Calculations on B$_{3}$O$_{6}$Sb in C2 with HSE06 yield a computed band gap E$_{g}$ of 5.25 eV.
With HSEsol, we obtain for FeNi$_{5}$ in P4/mmm a computed band gap E$_{g}$ of 0.00 eV.
Experiment gives unstrained Sc2O3 (Ia-3) a band gap of 6.0 eV (approximate). Calculations on B-type scandium oxide in C2/m (+0.75% [001] uniaxial strain) with HISS yield a computed band gap E$_{g}$ of 6.07 eV.
With r²SCAN, we obtain for BaGaZn in P-6m2 a computed band gap E$_{g}$ of 0.00 eV.